Computed values

Sc4Nb4Bi3As (space group Amm2) / SevenNet-l3i5 (machine-learned potential) / unit cell volume (24 atoms): 529.0 Å³
ordered Mg0.4Cd0.1Hg0.5S0.2Se0.8 (space group Pm) / PBEsol / unit cell volume (20 atoms): 540.0 Å³
FeSbO4 (ferric antimonate) (space group Cmmm) / r2SCAN / unit cell volume (Z = 2): 133.5 Å³ / volume per atom: 11.13 Å³
antifluorite K2Se (space group Fm-3m) / r2SCAN+rVV10 / unit cell volume (Z = 4): 443.5 Å³
Zn2BiSbN4 (space group I-4m2) / revPBE / unit cell volume (Z = 2): 210.3 Å³
NbSn2S3Se3 (space group P3m1) / PBE+D3(BJ) / unit cell volume: 201.5 Å³ / number of formula units Z: 1
Dy7Fe4Sn13 (space group P4/m) / PBE / unit cell volume (Z = 1): 566.2 Å³ / volume per atom: 23.59 Å³
Nb2RuPdSn2 (space group I-42d) / r2SCAN / unit cell volume: 475.9 Å³ / number of atoms in the cell: 24 / volume per atom: 19.83 Å³
RbLiCl2 (space group P4/nmm) / PBEsol / unit cell volume (8 atoms): 202.6 Å³
MgWF6 (space group Fm-3m) / LDA / unit cell volume (32 atoms): 467.0 Å³
Al2(CN2)3 (space group R-3c) / r2SCAN+rVV10 / unit cell volume (hexagonal axes): 693.7 Å³ / number of atoms in the cell: 66 / volume per atom: 10.51 Å³
MnFeNi4Si2 (space group P4/mmm) / PBEsol / unit cell volume: 86.79 Å³ / number of formula units Z: 1
CrIr (space group Pmma) / r2SCAN / unit cell volume: 51.25 Å³ / number of atoms in the cell: 4 / volume per atom: 12.81 Å³
AlB2N2P (space group Cm) / PET-OMat-S+D3(BJ) (machine-learned potential) / unit cell volume (Z = 4): 266.6 Å³ / volume per atom: 11.11 Å³
Ba4ZnCuO6 (space group C2/m) / PET-OMat-S (machine-learned potential) / unit cell volume (Z = 2): 431.9 Å³
Ge2HCl5 (space group P21/c) / r2SCAN+D3(BJ) / unit cell volume: 856.6 Å³ / number of atoms in the cell: 32